Computed values

## Ag$_{3}$TeSe$_{3}$Cl [R3m]
r2SCAN+rVV10 results
energy offset between the first and second valence bands: 0.44 eV

## Mg-Hf-Ni-Bi compound MgHfNi$_{2}$Bi$_{2}$ [I-42d]
DFT-r2SCAN results
energy offset between the first and second valence bands: 0.15 eV

## C$_{14}$H$_{12}$S$_{6}$ [C2/c]
r2SCAN+rVV10 results
energy offset between the first and second valence bands: 0.00 eV

## LaRhO3 [Pnma]
DFT-r2SCAN results
energy offset between the first and second valence bands: 0.13 eV

## Tl$_{3}$HoSb$_{2}$Se$_{6}$ [C2/m]
r2SCAN+rVV10 results
energy offset between the first and second valence bands: 0.38 eV

## DyAlO$_{3}$ perovskite
DFT-r2SCAN results
energy offset between the first and second valence bands: 0.00 eV

## Tl2BiScTe4 [P2/m]
r2SCAN+rVV10 results
energy offset between the first and second valence bands: 1.09 eV

## C$_{5}$H$_{13}$NO [P2$_{1}$2$_{1}$2$_{1}$]
r2SCAN+rVV10 results
energy offset between the first and second valence bands: 0.00 eV